DFT results

- LiAlTe₂ in I4̄2d, #122: r2SCAN+rVV10 total magnetic moment 0.00 μB per formula unit
- Ag₄AuZn₄ in I4/mmm, #139: r2SCAN total magnetic moment 0.00 μB per formula unit
- CaCu₂Si₂ in I4/mmm, #139: r2SCAN total magnetic moment 0.00 μB per formula unit
- Be₂SeS in P4̄m2, #115: r2SCAN total magnetic moment 0.00 μB per formula unit
- TlBa2PuO6 in C2/m: r2SCAN total magnetic moment 0.00 μB per formula unit
- BaAg₃AlSi in P6̄m2, #187: PBEsol total magnetic moment 0.00 μB per formula unit
- BaZnBi₂ in I4/mmm, #139: r2SCAN total magnetic moment 0.00 μB per formula unit
- CuGaBr4 in P-42c: rev-vdW-DF2 total magnetic moment 0.00 μB per formula unit